F3 N1 O4 Sn3 in R3, rhombohedral | GGA-PBEsol (remark: without LO-TO splitting) | highest phonon wavenumber at q = 0 (without LO–TO splitting): 1329 1/cm
phi-Mn3Al10, T = 300 K | r²SCAN | cubic-to-harmonic force ratio in percent at classical thermal displacements: 15 | percentage contribution of four-phonon processes to the scattering of heat-carrying phonons: 6 | wave-like tunneling share of κL in percent: 6
Cl4 Cs2 Yb1 (001) surface in I4/mmm, tetragonal, top layer Cl, then Cs, from the bulk band edges | HSE (remark: The ionisation energy lies outside the usual range, so it may be wrong) | valence band maximum below the vacuum level: 3.5 eV
Mg1 O4 Rh2 in Pnma, orthorhombic | r²SCAN | calculated minimum vertical gap between the valence and conduction bands: 1.61 eV
Al2 Ca8 Sn1 in Immm, orthorhombic | r²SCAN | average net Bader charge per Ca atom: 1.16 e | average net Bader charge per Al atom: -3.20 e | average net Bader charge per Sn atom: -2.86 e
As2 Sc1 Ti2 Zr1 in I4mm, tetragonal, cell parameters taken from ScZrTi2Sb2 | MACE-MPA-0 (machine-learned potential) (remark: without LO-TO splitting) | highest phonon wavenumber at q = 0 (without LO–TO splitting): 200 1/cm
Mn1 Sb1 Ti1 in P4/nmm, tetragonal | SevenNet-l3i5 (machine-learned potential) | isotropic shear modulus μ (Hill approximation): 25.90 GPa | Young's modulus E in the Hill approximation: 72.78 GPa | C11: 194.0 GPa | C12: 93.48 GPa | C13: 102.7 GPa | C33: 166.4 GPa
Al4 Sr1 in I4/mmm, tetragonal | r²SCAN (remark: without LO-TO splitting) | highest phonon wavenumber at q = 0 (without LO–TO splitting): 368 1/cm
Ge3 N5 Sc1 in P21, monoclinic | r²SCAN | cell volume per atom: 13 Å³/atom
Mg3 S7 Se1 Zn5 in P3m1, trigonal, Al_{Zn} (site 5 of 5), sublattice concentration 1/15 | PET-OMat-S (machine-learned potential) | energy of substitution: 0.2 eV
F2 O4 Ta1 V2 (101) surface in P42/mnm, tetragonal | r²SCAN | γ_surf: 1.1 J m-2
K2SrOsO5 in Immm | r²SCAN | cell volume per atom: 15 Å³/atom
S2 Sn1 Sr1 in Pmc21, orthorhombic | r2SCAN+rVV10 | hole effective mass along the b axis: 0.31 mₑ | hole mass along the a-axis: 0.39 mₑ | hole eff. mass (c direction): 0.45 mₑ
Fe1 Na1 O8 Tc2 in C2/m, monoclinic | r2SCAN+U | on-site magnetic moment m_Fe: 3.44 Bohr magnetons | on-site magnetic moment m_Tc: -0.19 Bohr magnetons
bilayer with Bi2Te2S on top of bismuth oxybromide | r2SCAN+rVV10 with HSE06 band edges (remark: this method failed a lab check: barrier for holes) | Ev(BiOBr) - Ev(Bi2Te2S): -2.29 eV
Ga4 Sb2 Se1 Sn1 in I-42m, tetragonal, H_{i} | HSE | (0/1+) charge transition level above the VBM: 0.67 eV | (0/1+) charge transition level below the CBM: 0.00 eV